DFT results

| Compound | Space group | Method | Remark | Result |
|---|---|---|---|---|
| BaEu4Y | No. 123 | SevenNet-l3i5 (machine-learned potential) | - | unit cell volume (6 atoms) 263.4 Å³ |
| MgAgInGa | No. 8 | MACE-MPA-0 (machine-learned potential) | - | conventional cell volume (Z = 2) 174.5 Å³ |
| Y2AgPt5P2 | I4mm | GGA-PBEsol | - | unit cell volume 344.6 Å³; number of atoms in the cell 20; volume per atom 17.23 Å³ |
| GaB3P4 | No. 38 | r2SCAN meta-GGA | - | unit cell volume (Z = 2) 230.9 Å³ |
| dihafnium sulfide | No. 194 | PET-OMat-S (machine-learned potential) | - | unit cell volume 116.9 Å³; number of atoms in the cell 6; volume per atom 19.48 Å³ |
| ordered AlP0.5Sb0.5 | No. 160 | GGA-PBE | - | volume of the conventional unit cell (hexagonal axes, 12 atoms) 302.7 Å³ |
| OsSiAsP | Pnma | r2SCAN meta-GGA | - | unit-cell volume (Z = 4) 262.1 Å³; volume per atom 16.38 Å³ |
| Mo2Al3B10 | No. 12 | r2SCAN meta-GGA | - | unit cell volume (Z = 2) 255.6 Å³ |
| perovskite potassium trifluoromagnesate | - | AM05 | - | unit cell volume (Z = 1) 64.90 Å³ |
| AgAlOSe | No. 25 | PBE+D3(BJ) | - | unit cell volume (Z = 1) 95.21 Å³ |
| Rb3La2PuS6 | C2/m | r2SCAN+rVV10 | - | cell volume (Z = 2) 713.3 Å³ |
| CoSnSb2 | No. 160 | PET-OMat-S (machine-learned potential) | - | unit cell volume (hexagonal axes, Z = 3) 345.1 Å³; volume per atom 28.76 Å³ |
| Pb2FeTaO6 | P4/mmm | MACE-MPA-0 (machine-learned potential) | not the ground state | unit cell volume 132.8 Å³; number of formula units Z 1; volume per atom 13.28 Å³ |
| CdHfF6 | No. 225 | r2SCAN meta-GGA | - | volume of the conventional unit cell (Z = 4) 598.2 Å³; volume per atom 18.69 Å³ |
| C11H10F2O2 | No. 2 | r2SCAN+rVV10 | - | cell volume (Z = 2) 463.0 Å³ |
| PtNi2Co3 | P4/mmm | GGA-PBEsol | - | unit cell volume (Z = 1) 68.12 Å³ |
| beta-brass (CuZn) | No. 221 | revTPSS | - | volume of the conventional unit cell 24.09 Å³; number of formula units Z 1 |
| PtAl | No. 187 | revPBE | - | cell volume V 31.01 Å³; number of formula units Z 1; volume per atom 15.50 Å³ |
| MnP-type nickel monogermanide | - | SevenNet-0 (machine-learned potential) | - | cell volume 109.2 Å³; number of atoms in the cell 8 |
| Cd2SnPbPSb3 | No. 1 | TM | - | unit cell volume 258.8 Å³; number of formula units Z 1 |
| Au5Ag | No. 65 | r2SCAN+D3(BJ) | - | unit cell volume 206.0 Å³; number of atoms in the cell 12 |
| indium(II) selenide | No. 61 | r2SCAN+rVV10 | - | unit cell volume (Z = 8) 428.3 Å³; volume per atom 26.77 Å³ |
| scheelite zirconium orthogermanate | - | HSE06 hybrid DFT | - | unit-cell volume 249.5 Å³; number of atoms in the cell 24; volume per atom 10.39 Å³ |
| Sc6Zr3SO2 | C2/m | mBEEF | - | cell volume V (24 atoms) 460.0 Å³ |
| CaLaY2Ru | P4/mmm | r2SCAN meta-GGA | - | unit-cell volume 168.2 Å³; number of formula units Z 1 |
| SnSi3C4 | No. 156 | GFN1-xTB (tight binding) | - | volume of the unit cell 93.97 Å³; number of formula units Z 1 |
| yttrium monobismuthide | No. 194 | r2SCAN+rVV10 | - | unit-cell volume (4 atoms) 128.0 Å³ |
| CsCl-type AgGd | - | MACE-MPA-0 (machine-learned potential) | - | volume of the conventional unit cell (Z = 1) 50.10 Å³ |
| MgIr2Sn2 | No. 164 | MS0 | - | unit cell volume 92.34 Å³; number of formula units Z 1 |
| Zn4HfN4 | No. 1 | r2SCAN meta-GGA | - | volume of the unit cell (Z = 6) 641.0 Å³ |
| ZnIn2GeO6 | R3 | MACE-MPA-0 (machine-learned potential) | - | volume of the conventional unit cell (hexagonal axes) 351.6 Å³; number of formula units Z 3 |
| CaCo3Ge2 | No. 191 | r2SCAN meta-GGA | - | volume of the unit cell 86.88 Å³; number of formula units Z 1 |